| Compound | Symmetry | Functional | Result |
|---|---|---|---|
| orthorhombic dicalcium stannide | - | r²SCAN shifted to the HSE06 gap | static index of refraction (electronic only) 3.80; high-frequency relative permittivity 14.4; real part of the complex refractive index at 589 nm 4.40; Δn(λ → ∞) 0.152; birefringence at 589 nm 1.444; photon energy hν at the 1 per micron onset of direct absorption 1.11 eV |
| neodymium oxysulfide (Nd₂O₂S) | P3̄m1 | r²SCAN shifted to the HSE06 gap | static index of refraction (electronic only) 2.18; high-frequency relative permittivity 4.76; real part of the complex refractive index at 589 nm 2.24; Δn(λ → ∞) 0.002; birefringence at 589 nm 0.000; Abbe no. 27 |
| bismuth zinc titanate (Bi₂ZnTiO₆) | Amm2 | r²SCAN shifted to the HSE06 gap + spin-orbit coupling | static index of refraction (electronic only) 2.25; high-frequency relative permittivity 5.07; real part of the complex refractive index at 589 nm 2.33; Δn(λ → ∞) 0.211; birefringence at 589 nm 0.238; Abbe no. 20 |
| Nb4Co5Bi5 | I-4 | r²SCAN shifted to the HSE06 gap | static index of refraction (electronic only) 4.48; high-frequency relative permittivity 20.1; real part of the complex refractive index at 589 nm 6.54; Δn(λ → ∞) 0.028; birefringence at 589 nm 0.154; photon energy hν at the 1 per micron onset of direct absorption 1.72 eV |
| Li2PmCoH8 | P-3m1 | r²SCAN shifted to the HSE06 gap | static index of refraction (electronic only) 2.31; high-frequency relative permittivity 5.32; real part of the complex refractive index at 589 nm 2.49; Δn(λ → ∞) 0.040; birefringence at 589 nm 0.011; photon energy hν at the 1 per micron onset of direct absorption 2.78 eV |
| Fe1 Ge1 Li1 Nb1 | F4̄3m | r²SCAN shifted to the HSE06 gap | static index of refraction (electronic only) 4.63; high-frequency relative permittivity 21.4; real part of the complex refractive index at 589 nm 6.98; photon energy hν at the 1 per micron onset of direct absorption 2.08 eV; computed absorption edge offset above E_g 0.83 eV; photon energy hν at the 10 per micron onset of direct absorption 2.21 eV |
| I4 N2 Zr1 | P1̄ | r²SCAN+rVV10 shifted to the HSE06 gap | static index of refraction (electronic only) 2.30; high-frequency relative permittivity 5.30; real part of the complex refractive index at 589 nm 2.55; Δn(λ → ∞) 0.286; birefringence at 589 nm 0.601; photon energy hν at the 1 per micron onset of direct absorption 1.15 eV |
| Li2CrCl4 | C2/c | r²SCAN+U shifted to the HSE06 gap | static index of refraction (electronic only) 1.70; high-frequency relative permittivity 2.89; real part of the complex refractive index at 589 nm 1.72; Δn(λ → ∞) 0.043; birefringence at 589 nm 0.044; Abbe no. 41 |